DFT results

Crystal  Symmetry  Functional  Result
Ga1 Na1 O4 Pd1  Imma, #74  r²SCAN  cell volume (Z = 4) 324.0 Å³
Mo1 Te8 W3  P-6m2, #187  rVV10  cell volume 346.7 Å³; number of formula units Z 1; volume per atom 28.89 Å³